First-principles data

crystal; symmetry; case; functional; remark; result
ordered Mg0.25Cd0.75Te; #156; -; PBEsol; -; lowest optical phonon at the zone centre (negative if imaginary) 23.28 cm⁻¹
C28H22Cl2CuN6O2S2; P-1; -; HSE06; -; calculated least direct gap 3.34 eV
LaRuF6; #225; -; r2SCAN; -; "field gradient Vzz (La) -5.65 ×10²¹ V/m²; field gradient's asymmetry (La) 0.00; quadrupole coupling size (La) 28.2 MHz; highest NQR line (La) 6.03 MHz; field gradient Vzz (Ru) -24.7 ×10²¹ V/m²; field gradient's asymmetry (Ru) 0.00"
Tl2CuVCl6; #164; -; r2SCAN+U+rVV10; -; volume 24 Å³/atom
EuCu4P3; #123; -; r2SCAN; metallic, and in good metals electrons carry most of the heat; "electronic thermal conductivity by Wiedemann Franz at 300 K (PBEsol) 46 W/(m K); bulk over shear modulus 1.95; longitudinal sound speed 5.19 km/s; transverse sound speed 2.87 km/s; mean sound speed 3.20 km/s; Debye temperature 386 K; minimum lattice thermal conductivity 1.0 W/(m K)"
PF3; #40; +0.75% biaxial strain in the (100) plane; GW (G0W0 from r2SCAN); -; calculated smallest direct gap 10.61 eV
Zn(HSeO3)2; #14; -; r2SCAN shifted to the HSE06 gap; -; "refractive index at 589 nm (along b) 1.77; refractive index at 589 nm (at 23° from a) 1.86; refractive index at 589 nm (at 54° from c) 1.87"
Ca2SnGeTe4; P2/m; -; r2SCAN; -; formation energy -1.0 eV/atom